{"compound": "Bi2InTe4", "space_group": "R-3m", "method": "r2SCAN+rVV10", "cell volume V (hexagonal axes, 21 atoms) [Å³]": 699.1}
{"compound": "Mg10Mn9FeGe10O40", "space_group": "R-3m", "method": "r2SCAN+U", "unit-cell volume (hexagonal axes, Z = 3) [Å³]": 2224}
{"compound": "HfTi2N3", "space_group": "P-3m1", "method": "r²SCAN", "volume of the unit cell [Å³]": 61.38, "number of formula units Z": 1, "volume per atom [Å³]": 10.23}
{"compound": "ZrSnGe2Si4O16", "space_group": "Cm", "method": "r²SCAN", "cell volume V [Å³]": 446.4, "number of formula units Z": 2, "volume per atom [Å³]": 9.299}
{"compound": "Al2GaAs3", "space_group": "I-4m2", "method": "GGA-PBEsol", "unit cell volume (12 atoms) [Å³]": 274.3}
{"compound": "LiWSe2", "space_group": "P-1", "method": "r²SCAN", "conventional cell volume [Å³]": 283.2, "number of formula units Z": 4, "volume per atom [Å³]": 17.70}
{"compound": "GeSiS3O", "space_group": "P1", "method": "GGA-PBEsol", "unit cell volume (6 atoms) [Å³]": 125.9}
{"compound": "Cr8Ru", "space_group": "I4/mmm", "method": "r²SCAN", "cell volume (18 atoms) [Å³]": 233.8}
{"compound": "TlMo6S8", "space_group": "R-3", "method": "r²SCAN", "conventional cell volume (hexagonal axes, Z = 3) [Å³]": 882.0, "volume per atom [Å³]": 19.60}
{"compound": "InGa2P3", "space_group": "P3m1", "method": "GFN1-xTB (tight binding)", "cell volume (Z = 1) [Å³]": 140.7}
{"compound": "CuAu-ordered Al0.5In0.5As", "method": "PET-OMAD-S (machine-learned potential)", "volume of the conventional unit cell (4 atoms) [Å³]": 101.6}
{"compound": "Sc4Fe3CoRh4", "space_group": "P2/m", "method": "GGA-PBE", "unit cell volume (12 atoms) [Å³]": 185.1, "volume per atom [Å³]": 15.42}
{"compound": "Cd2Ga2Se5", "space_group": "R3m", "method": "r2SCAN+rVV10", "unit-cell volume (hexagonal axes, 27 atoms) [Å³]": 679.6}
{"compound": "Y2NiGe", "space_group": "P21/m", "method": "r²SCAN", "volume of the conventional unit cell (Z = 2) [Å³]": 173.8, "volume per atom [Å³]": 21.73}
{"compound": "HfGa2", "space_group": "P6/mmm", "method": "MACE-MPA-0 (machine-learned potential)", "volume of the unit cell (Z = 1) [Å³]": 51.34}
{"compound": "NaHgTe", "space_group": "C2/m", "method": "optB88-vdW", "unit-cell volume (12 atoms) [Å³]": 392.7, "volume per atom [Å³]": 32.73}
{"compound": "Mo2Ni3Si Laves phase", "method": "r²SCAN", "volume of the unit cell (Z = 2) [Å³]": 144.2, "volume per atom [Å³]": 12.02}
{"compound": "LaNi3Si2", "space_group": "Imma", "method": "r²SCAN", "cell volume (Z = 4) [Å³]": 351.1}
{"compound": "CaO2", "space_group": "C2/c", "method": "WC", "cell volume [Å³]": 146.4, "number of formula units Z": 4}
{"compound": "KNa2Tl", "space_group": "Fm-3m", "method": "r²SCAN", "unit cell volume (16 atoms) [Å³]": 547.7, "volume per atom [Å³]": 34.23}
{"compound": "Cs3Rb5O4", "space_group": "Cm", "method": "SevenNet-l3i5+D3(BJ) (machine-learned potential)", "conventional cell volume [Å³]": 790.0, "number of formula units Z": 2, "volume per atom [Å³]": 32.92}
{"compound": "TaV3Ge2C2", "space_group": "P3m1", "method": "HSE", "unit cell volume [Å³]": 97.36, "number of atoms in the cell": 8}
{"compound": "VMo2Se4Te2", "space_group": "P3m1", "method": "r2SCAN+rVV10", "unit cell volume [Å³]": 206.6, "number of atoms in the cell": 9}
{"compound": "LaNiAs", "space_group": "I41md", "method": "r²SCAN", "conventional cell volume (Z = 4) [Å³]": 246.5}